Crystal; Symmetry; Method; Remark; Net moment [μB/formula unit]
pyrochlore Bi2Sn2O7; Fd-3m; r²SCAN; -; 0.00
AgNaCl4; P2_1/c, no. 14; HSEsol; -; 0.00
Ga2CoFeRe2Mo2; P-4m2, no. 115; r²SCAN; another spin order may be lower; 3.62
1T-hafnium disulphide; -; HSE06+D3; -; 0.00
CsTmZnTe3; Cmcm; r2SCAN+rVV10; 4f moments left out; 0.00
BaPO3; P6_3mc, no. 186; GGA-PBE; -; 0.00
RuFeSr2O6; C2/m, no. 12; r2SCAN+U; -; 0.00
MgAgGe22O46; P2/m, no. 10; r2SCANh; the magnetic order is undecided; 1.00
Fe3Li4O7; C2/m, no. 12; r2SCAN+U; -; 12.00
calcium ferrate(VI) (CaFeO4); I4_1/amd, no. 141; r2SCAN+U; -; 0.00
ScMnAsO; P4/nmm; GGA-PBEsol; other calculations of this phase find no net moment; 1.53
NbPaBaO6; P-6c2, no. 188; r²SCAN; -; 0.00